{"compound": "CuAu5Ga4", "space_group": "C2/m", "method": "r2SCAN", "N(EF) with SOC [per eV per atom]": 0.32}
{"compound": "C7H10NO5P", "space_group": "P-1, #2", "method": "r2SCAN+D3(BJ)-ATM", "computed minimum direct band gap [eV]": 3.947}
{"compound": "Cu4TiTe4", "space_group": "I-42m, #121", "system": "p-type transport", "method": "HSE06+SOC", "largest ratio of power factor to scattering time at 300 K [×10¹⁰ W/(m K² s)]": 12, "largest ratio of power factor to scattering time at 600 K [×10¹⁰ W/(m K² s)]": 30, "largest ratio of power factor to scattering time at 900 K [×10¹⁰ W/(m K² s)]": 44}
{"compound": "perovskite YGaO3", "space_group": "Pnma", "system": "F on O's site, site 8d at 0.2 0.55 0.7", "method": "r2SCAN with HSE06 band edges", "unpaired electron number in the q = +1 state": 0.00, "unpaired electron number in the q = 0 state": 1, "unpaired electron number in the q = -1 state": 0.00}
{"compound": "GaAl2", "space_group": "Pnma", "method": "r2SCAN", "ρλ along the worst axis [×10⁻¹⁶ Ω m²]": 6.51}
{"compound": "TiTcO4", "space_group": "Cmmm, #65", "method": "r2SCAN", "largest site-resolved magnetic moment [μ_B]": 1.61, "magnetization [T]": 0.00, "lowest energy among non-FM spin configurations, referenced to FM [meV per magnetic atom]": -97}
{"compound": "ZnIn3AsTe4", "space_group": "P1, #1", "method": "r2SCAN and r2SCAN+rVV10", "remark": "signs depend on the cell's orientation", "optical-phonon contribution to the Pockels tensor element r53 [pm/V]": -0.27, "optical-phonon contribution to the Pockels tensor element r31 [pm/V]": -0.05, "optical-phonon contribution to the Pockels tensor element r62 [pm/V]": -0.09, "optical-phonon contribution to the Pockels tensor element r21 [pm/V]": -0.23, "optical-phonon contribution to the Pockels tensor element r63 [pm/V]": -0.12, "optical-phonon contribution to the Pockels tensor element r41 [pm/V]": 0.09}
{"compound": "β-Al0.25Ga1.75O3/β-Al0.75Ga1.25O3 on β-Ga2O3(−201)", "method": "a dielectric-dependent hybrid+SOC", "conduction band offset Ec(β-Al0.75Ga1.25O3) − Ec(β-Al0.25Ga1.75O3) [eV]": 0.402, "computed energy gap of β-Al0.25Ga1.75O3 [eV]": 5.247, "computed energy gap of β-Al0.75Ga1.25O3 [eV]": 5.731}